Bi2Sn3Sb6 (space group #160); PBEsol; unit cell volume (hexagonal axes) 983.1 Å³; number of formula units Z 3
Zr3Pd4Sb4 (space group #121); r2SCAN; unit cell volume (Z = 2) 504.6 Å³
Rb2SnF6 (space group Fm-3m); PBE0; unit cell volume 710.3 Å³; number of formula units Z 4
PtAg5 (space group P-62m); PET-OMat-S (machine-learned potential); unit cell volume 104.1 Å³; number of formula units Z 1
SbNO2Cl6 (space group Cmmm); r2SCAN+D3(BJ); unit cell volume 473.0 Å³; number of formula units Z 2
CoPt3Cu3 (space group #44); PBEsol; unit cell volume 182.7 Å³; number of atoms in the cell 14; volume per atom 13.05 Å³
Ca2AuN (space group #63); PBEsol; unit cell volume (16 atoms) 306.0 Å³
β-TiCu4; r2SCAN; unit cell volume (Z = 4) 246.6 Å³
Zr2V2C3 (space group C2/m); r2SCAN; unit cell volume 173.9 Å³; number of formula units Z 2; volume per atom 12.42 Å³
Cu3AgIn (space group Cm); r2SCAN+D3(BJ)-ATM; unit cell volume 144.0 Å³; number of formula units Z 2; volume per atom 14.40 Å³
FrAcPo2 (space group #194); r2SCAN+rVV10; unit cell volume (Z = 2) 392.6 Å³; volume per atom 49.08 Å³
HfZrTi2O8 (space group #89); r2SCAN+rVV10; unit cell volume (12 atoms) 124.5 Å³
Pb2ScBiO6 (space group #148); SevenNet-l3i5+D3(BJ) (machine-learned potential); unit cell volume (hexagonal axes, Z = 3) 428.1 Å³
CdZnO2 (space group P4/mmm); r2SCAN+rVV10; unit cell volume 47.74 Å³; number of formula units Z 1; volume per atom 11.94 Å³
Lu3Mg2Ge3 (space group P63/mcm); r2SCAN; unit cell volume (16 atoms) 344.0 Å³
Ag2InGaTe4 (space group #82); r2SCAN+rVV10; unit cell volume (16 atoms) 508.3 Å³